Computed values

aluminum nitride (AlN) / PBEsol / lattice parameter a 3.114 Å / lattice constant c 4.984 Å / density ρ 3.253 g cm⁻³ / average nearest-neighbor distance ⟨d$_{NN}$⟩ 1.892 Å / smallest interatomic separation 1.892 Å; vs experimental value: a = 3.111, c = 4.979 Å (wurtzite), density 3.3 g/cm³ (ceramic, AlN > 97%)
RuTa$_2$W (space group P4/mmm) / PBEsol / lattice parameter a 3.174 Å / lattice constant c 6.354 Å / density ρ 16.78 g cm⁻³ / average nearest-neighbor distance ⟨d$_{NN}$⟩ 2.748 Å
indium phosphide (InP) / PBEsol / lattice parameter a 5.879 Å / density ρ 4.766 g cm⁻³ / average nearest-neighbor distance ⟨d$_{NN}$⟩ 2.546 Å / distance from indium to the closest atom in its first coordination shell 2.546 Å / longest In bond length in the first coordination shell 2.546 Å; vs experimental value: a = 5.87 Å (cubic, single crystal), density 4.79 g/cm³ (cubic)
Mg$_3$O$_4$Zn (space group Pm-3m) / PBE / lattice parameter a 4.272 Å